Ca2Cu6Ge5 [I4/mmm, tetragonal] was studied in r2SCAN meta-GGA, where its hull distance equals 32 meV/atom, its cohesive energy per atom equals 3.90 eV/atom, its DOS(E_F) equals 0.32 per eV per atom, its γ_bare equals 10.0 mJ/(mol K²) and its crystallographic density D_x equals 6.33 g cm⁻³.

Within r2SCAN meta-GGA, MnRh3Ga2 [P-3m1, trigonal] is found to have a hull distance of 0.0 meV/atom, a cohesive energy per atom of 4.93 eV/atom, a DOS(E_F) of 0.21 per eV per atom, a γ_bare of 2.94 mJ/(mol K²) and a crystallographic density D_x of 10.21 g cm⁻³.

Within r2SCAN meta-GGA, Ca4RuSn [C2/c, monoclinic] is found to have a hull distance of 90 meV/atom, a cohesive energy per atom of 3.27 eV/atom, a DOS(E_F) of 0.50 per eV per atom, a γ_bare of 7.14 mJ/(mol K²), a crystallographic density D_x of 3.59 g cm⁻³ and a ΔE_f with SOC of -0.293 eV/atom.

Within r2SCAN meta-GGA, Y2Ni2Zn15 [R-3m, rhombohedral] is found to have a hull distance of 58 meV/atom, a cohesive energy per atom of 2.36 eV/atom, a DOS(E_F) of 0.45 per eV per atom, a γ_bare of 20.1 mJ/(mol K²) and a crystallographic density D_x of 7.43 g cm⁻³.

Within r2SCAN meta-GGA, LaYAuGa [F-43m, cubic] is found to have a hull distance of 115 meV/atom, a cohesive energy per atom of 4.30 eV/atom, a DOS(E_F) of 0.50 per eV per atom, a γ_bare of 4.68 mJ/(mol K²), a crystallographic density D_x of 8.11 g cm⁻³ and a ΔE_f with SOC of -0.724 eV/atom.

NiRuCuGe [F-43m] was studied in r2SCAN meta-GGA, where its hull distance equals 76 meV/atom, its cohesive energy per atom equals 4.78 eV/atom, its DOS(E_F) equals 0.47 per eV per atom, its γ_bare equals 4.40 mJ/(mol K²) and its crystallographic density D_x equals 10.02 g cm⁻³.

Within r2SCAN meta-GGA, La2GaAl2 [C2/m] is found to have a hull distance of 46 meV/atom, a cohesive energy per atom of 4.13 eV/atom, a DOS(E_F) of 0.63 per eV per atom, a γ_bare of 7.45 mJ/(mol K²) and a crystallographic density D_x of 5.07 g cm⁻³.

Within r2SCAN meta-GGA, Ag3O [P-31m, trigonal] is found to have a hull distance of 0.0 meV/atom, a cohesive energy per atom of 2.99 eV/atom, a DOS(E_F) of 0.14 per eV per atom, a γ_bare of 1.28 mJ/(mol K²) and a crystallographic density D_x of 9.25 g cm⁻³.

Y4As3 [R-3m] was studied in r2SCAN+rVV10, where its hull distance equals 51 meV/atom, its cohesive energy per atom equals 5.31 eV/atom, its DOS(E_F) equals 0.44 per eV per atom, its γ_bare equals 7.21 mJ/(mol K²) and its crystallographic density D_x equals 5.16 g cm⁻³.

Within r2SCAN meta-GGA, SrAg2P2 [I4/mmm] is found to have a hull distance of 71 meV/atom, a cohesive energy per atom of 3.37 eV/atom, a DOS(E_F) of 0.30 per eV per atom, a γ_bare of 3.55 mJ/(mol K²) and a crystallographic density D_x of 6.03 g cm⁻³.

Mn2PdCuN [P4/mmm, tetragonal] was studied in r2SCAN meta-GGA, where its hull distance equals 76 meV/atom, its cohesive energy per atom equals 4.23 eV/atom, its DOS(E_F) equals 0.27 per eV per atom, its γ_bare equals 3.25 mJ/(mol K²) and its crystallographic density D_x equals 7.98 g cm⁻³.

Mg2AgGe [P4/mmm, tetragonal] was studied in r2SCAN meta-GGA, where its hull distance equals 149 meV/atom, its cohesive energy per atom equals 2.66 eV/atom, its DOS(E_F) equals 0.28 per eV per atom, its γ_bare equals 2.60 mJ/(mol K²) and its crystallographic density D_x equals 5.15 g cm⁻³.

Rh2ZnGa [P4/mmm] was studied in r2SCAN meta-GGA, where its hull distance equals 12 meV/atom, its cohesive energy per atom equals 4.46 eV/atom, its DOS(E_F) equals 0.27 per eV per atom, its γ_bare equals 2.56 mJ/(mol K²) and its crystallographic density D_x equals 10.6 g cm⁻³.

Within r2SCAN+rVV10, Pd2PtTe6 [C2/m, monoclinic] is found to have a hull distance of 53 meV/atom, a cohesive energy per atom of 3.66 eV/atom, a DOS(E_F) of 0.37 per eV per atom, a γ_bare of 7.83 mJ/(mol K²), a crystallographic density D_x of 8.12 g cm⁻³ and a ΔE_f with SOC of -0.316 eV/atom.

BaIr4Ge6 [I-42m, tetragonal] was studied in r2SCAN meta-GGA, where its hull distance equals 61 meV/atom, its cohesive energy per atom equals 5.30 eV/atom, its DOS(E_F) equals 0.19 per eV per atom, its γ_bare equals 5.0 mJ/(mol K²), its crystallographic density D_x equals 10.89 g cm⁻³ and its ΔE_f with SOC equals -0.393 eV/atom.

Within r2SCAN meta-GGA, Ti3Nb3Si4 [Amm2] is found to have a hull distance of 0.0 meV/atom, a cohesive energy per atom of 6.02 eV/atom, a DOS(E_F) of 0.31 per eV per atom, a γ_bare of 7.4 mJ/(mol K²) and a crystallographic density D_x of 5.75 g cm⁻³.

Within r2SCAN meta-GGA, SrCu4Ga6 [P-6m2, hexagonal] is found to have a hull distance of 58 meV/atom, a cohesive energy per atom of 3.35 eV/atom, a DOS(E_F) of 0.28 per eV per atom, a γ_bare of 7.2 mJ/(mol K²) and a crystallographic density D_x of 7.09 g cm⁻³.

Within r2SCAN+U, Ni2PaTeO8 [Cmmm, orthorhombic] is found to have a hull distance of 128 meV/atom, a DOS(E_F) of 0.24 per eV per atom, a γ_bare of 6.7 mJ/(mol K²), a crystallographic density D_x of 7.20 g cm⁻³ and a ΔE_f with SOC of -1.862 eV/atom.

Within r2SCAN meta-GGA, HfGa2Al8 [Immm, orthorhombic] is found to have a hull distance of 67 meV/atom, a cohesive energy per atom of 3.80 eV/atom, a DOS(E_F) of 0.37 per eV per atom, a γ_bare of 9.7 mJ/(mol K²), a crystallographic density D_x of 4.62 g cm⁻³ and a ΔE_f with SOC of -0.097 eV/atom.

Sc4Au3Zn [R-3m, rhombohedral] was studied in r2SCAN meta-GGA, where its hull distance equals 2 meV/atom, its cohesive energy per atom equals 4.24 eV/atom, its DOS(E_F) equals 0.64 per eV per atom, its γ_bare equals 12.08 mJ/(mol K²), its crystallographic density D_x equals 9.03 g cm⁻³ and its ΔE_f with SOC equals -0.782 eV/atom.

Within r2SCAN meta-GGA, LaY2Rh [Cmcm] is found to have a hull distance of 41 meV/atom, a cohesive energy per atom of 4.87 eV/atom, a DOS(E_F) of 1.14 per eV per atom, a γ_bare of 10.76 mJ/(mol K²) and a crystallographic density D_x of 6.02 g cm⁻³.

Rh4PdB2 [Ima2, orthorhombic] was studied in r2SCAN meta-GGA, where its hull distance equals 99 meV/atom, its cohesive energy per atom equals 5.65 eV/atom, its DOS(E_F) equals 0.92 per eV per atom, its γ_bare equals 15.12 mJ/(mol K²) and its crystallographic density D_x equals 10.53 g cm⁻³.

Within r2SCAN meta-GGA, TiFe6Ga [Cmmm, orthorhombic] is found to have a hull distance of 33 meV/atom, a cohesive energy per atom of 4.56 eV/atom, a DOS(E_F) of 0.40 per eV per atom, a γ_bare of 7.52 mJ/(mol K²) and a crystallographic density D_x of 7.58 g cm⁻³.

Within r2SCAN meta-GGA, ordered Zr0.25Ti0.75Ru [Pmmm, orthorhombic] is found to have a hull distance of 36 meV/atom, a cohesive energy per atom of 6.39 eV/atom, a DOS(E_F) of 0.25 per eV per atom, a γ_bare of 1.16 mJ/(mol K²) and a crystallographic density D_x of 8.75 g cm⁻³.

TiRh6Ir [Fm-3m] was studied in r2SCAN meta-GGA, where its hull distance equals 0.0 meV/atom, its cohesive energy per atom equals 5.93 eV/atom, its DOS(E_F) equals 0.73 per eV per atom, its γ_bare equals 13.76 mJ/(mol K²), its crystallographic density D_x equals 12.84 g cm⁻³ and its ΔE_f with SOC equals -0.377 eV/atom.

Within r2SCAN meta-GGA, V3MoRu [C2/m, monoclinic] is found to have a hull distance of 0.0 meV/atom, a cohesive energy per atom of 5.49 eV/atom, a DOS(E_F) of 0.55 per eV per atom, a γ_bare of 6.45 mJ/(mol K²) and a crystallographic density D_x of 8.51 g cm⁻³.

Sr3RhGa3 [C2/m, monoclinic] was studied in r2SCAN meta-GGA, where its hull distance equals 60 meV/atom, its cohesive energy per atom equals 3.29 eV/atom, its DOS(E_F) equals 0.72 per eV per atom, its γ_bare equals 11.90 mJ/(mol K²) and its crystallographic density D_x equals 5.05 g cm⁻³.

LaPdAl3 [I-4m2, tetragonal] was studied in r2SCAN meta-GGA, where its hull distance equals 75 meV/atom, its cohesive energy per atom equals 4.43 eV/atom, its DOS(E_F) equals 0.44 per eV per atom, its γ_bare equals 5.20 mJ/(mol K²) and its crystallographic density D_x equals 5.32 g cm⁻³.

Within r2SCAN meta-GGA, V2IrGe [P21/m, monoclinic] is found to have a hull distance of 117 meV/atom, a cohesive energy per atom of 5.51 eV/atom, a DOS(E_F) of 0.58 per eV per atom, a γ_bare of 5.48 mJ/(mol K²), a crystallographic density D_x of 11.04 g cm⁻³ and a ΔE_f with SOC of -0.416 eV/atom.

Sc3TlC [Pm-3m, cubic] was studied in r2SCAN meta-GGA, where its hull distance equals 0.0 meV/atom, its cohesive energy per atom equals 5.12 eV/atom, its DOS(E_F) equals 0.06 per eV per atom, its γ_bare equals 0.70 mJ/(mol K²), its crystallographic density D_x equals 6.25 g cm⁻³ and its ΔE_f with SOC equals -0.783 eV/atom.

YScNi2B2C2 [P4mm] was studied in r2SCAN meta-GGA, where its hull distance equals 26 meV/atom, its cohesive energy per atom equals 6.23 eV/atom, its DOS(E_F) equals 0.17 per eV per atom, its γ_bare equals 3.20 mJ/(mol K²) and its crystallographic density D_x equals 5.42 g cm⁻³.

Within r2SCAN+rVV10, Fr2LiEuI6 [Fm-3m] is found to have a hull distance of 2 meV/atom, a DOS(E_F) of 0.66 per eV per atom, a γ_bare of 15.6 mJ/(mol K²), a crystallographic density D_x of 5.26 g cm⁻³ and a ΔE_f with SOC of -1.550 eV/atom.